Calculated properties

When monoclinic CaHg(SeO3)2 in P21/c is calculated with r2SCAN, the crystal density is 5.14 g/cc, the E_compound − E_competing phases is 7 meV per atom and the atomization energy per atom is 3.82 eV per atom.
When tetragonal Mg2IrSn2 in I41/amd is calculated with r2SCAN, from the optical spectrum, the conduction-electron plasma energy is 3.96 eV.
When cubic LiAg2FeF6 in Fm-3m is calculated with r2SCAN+U, the enthalpy of formation is -2.2 eV per atom.
When SrCu2Te2 in Pnma is calculated with r2SCAN, the enthalpy of formation is -0.8 eV per atom.